Calculated properties

r2SCAN predicts that VMo2Al (Ama2) has an absorption of a small sphere in water (400 to 700 nm) of 9.0 μm²/μm³ and an absorption of a small sphere in water (700 to 1350 nm) of 3.4 μm²/μm³. r2SCAN gives Ag6ZnGa (P-1) an absorption of a small sphere in water (400 to 700 nm) of 20 μm²/μm³ and an absorption of a small sphere in water (700 to 1350 nm) of 2.1 μm²/μm³. r2SCAN gives Al$_{3}$Dy$_{2}$Si$_{2}$ (C2/m) an absorption of a small sphere in water (400 to 700 nm) of 10 μm²/μm³ and an absorption of a small sphere in water (700 to 1350 nm) of 4.2 μm²/μm³. r2SCAN predicts that LaNi2Sn2 (P4/nmm) has an absorption of a small sphere in water (400 to 700 nm) of 19 μm²/μm³ and an absorption of a small sphere in water (700 to 1350 nm) of 8.4 μm²/μm³. r2SCAN predicts that Pd$_{4}$MgP$_{2}$ (Cmmm) has an absorption of a small sphere in water (400 to 700 nm) of 20 μm²/μm³ and an absorption of a small sphere in water (700 to 1350 nm) of 5.1 μm²/μm³. r2SCAN gives Al$_{4}$Zn$_{7}$Ag (P$\bar{3}$m1) an absorption of a small sphere in water (400 to 700 nm) of 5.4 μm²/μm³ and an absorption of a small sphere in water (700 to 1350 nm) of 1.0 μm²/μm³. r2SCAN gives Ga$_{6}$Rh$_{7}$La$_{4}$ (Im$\bar{3}$m) an absorption of a small sphere in water (400 to 700 nm) of 13 μm²/μm³ and an absorption of a small sphere in water (700 to 1350 nm) of 5.7 μm²/μm³. r2SCAN gives Ga$_{3}$RhNb$_{2}$ (P6$_{3}$/mmc) an absorption of a small sphere in water (400 to 700 nm) of 13 μm²/μm³ and an absorption of a small sphere in water (700 to 1350 nm) of 4.5 μm²/μm³. r2SCAN gives MgAu3Zn3 (R-3) an absorption of a small sphere in water (400 to 700 nm) of 13 μm²/μm³ and an absorption of a small sphere in water (700 to 1350 nm) of 4.1 μm²/μm³. r2SCAN predicts that Sc5NiRh4 (P4/mmm) has an absorption of a small sphere in water (400 to 700 nm) of 22 μm²/μm³ and an absorption of a small sphere in water (700 to 1350 nm) of 6.1 μm²/μm³.